Simulation summary

r²SCAN predicts that TmBi2O4I (P4/mmm) has a phonon contribution to the Helmholtz free energy (T = 50 K) of 45 meV atom⁻¹, a phonon contribution to the Helmholtz free energy (T = 100 K) of 41 meV atom⁻¹, a phonon contribution to the Helmholtz free energy (T = 200 K) of 24 meV atom⁻¹, a phonon contribution to the Helmholtz free energy (T = 298 K) of -2 meV atom⁻¹, a phonon contribution to the Helmholtz free energy (T = 600 K) of -121 meV atom⁻¹ and a phonon contribution to the Helmholtz free energy (T = 1000 K) of -338 meV atom⁻¹.

r²SCAN+U gives CoMnP2O7 (P1) a phonon contribution to the Helmholtz free energy (T = 50 K) of 89 meV atom⁻¹, a phonon contribution to the Helmholtz free energy (T = 100 K) of 88 meV atom⁻¹, a phonon contribution to the Helmholtz free energy (T = 200 K) of 80 meV atom⁻¹, a phonon contribution to the Helmholtz free energy (T = 298 K) of 65 meV atom⁻¹, a phonon contribution to the Helmholtz free energy (T = 600 K) of -11 meV atom⁻¹ and a phonon contribution to the Helmholtz free energy (T = 1000 K) of -163 meV atom⁻¹.

r²SCAN predicts that lithium lanthanum rhenium oxide (LiLa2ReO6) (P21/c) has a phonon contribution to the Helmholtz free energy (T = 50 K) of 58 meV atom⁻¹, a phonon contribution to the Helmholtz free energy (T = 100 K) of 56 meV atom⁻¹, a phonon contribution to the Helmholtz free energy (T = 200 K) of 45 meV atom⁻¹, a phonon contribution to the Helmholtz free energy (T = 298 K) of 25 meV atom⁻¹, a phonon contribution to the Helmholtz free energy (T = 600 K) of -72 meV atom⁻¹ and a phonon contribution to the Helmholtz free energy (T = 1000 K) of -256 meV atom⁻¹.

r²SCAN predicts that silver rhodium fluoride (AgRhF6) (P21/c) has a phonon contribution to the Helmholtz free energy (T = 50 K) of 51 meV atom⁻¹, a phonon contribution to the Helmholtz free energy (T = 100 K) of 48 meV atom⁻¹, a phonon contribution to the Helmholtz free energy (T = 200 K) of 33 meV atom⁻¹, a phonon contribution to the Helmholtz free energy (T = 298 K) of 10 meV atom⁻¹, a phonon contribution to the Helmholtz free energy (T = 600 K) of -100 meV atom⁻¹ and a phonon contribution to the Helmholtz free energy (T = 1000 K) of -303 meV atom⁻¹.

r²SCAN+rVV10 predicts that barium manganese scandium telluride (Ba2MnScTe5) (Cmc21) has a phonon contribution to the Helmholtz free energy (T = 50 K) of 18 meV atom⁻¹, a phonon contribution to the Helmholtz free energy (T = 100 K) of 9 meV atom⁻¹, a phonon contribution to the Helmholtz free energy (T = 200 K) of -21 meV atom⁻¹, a phonon contribution to the Helmholtz free energy (T = 298 K) of -64 meV atom⁻¹, a phonon contribution to the Helmholtz free energy (T = 600 K) of -238 meV atom⁻¹ and a phonon contribution to the Helmholtz free energy (T = 1000 K) of -530 meV atom⁻¹.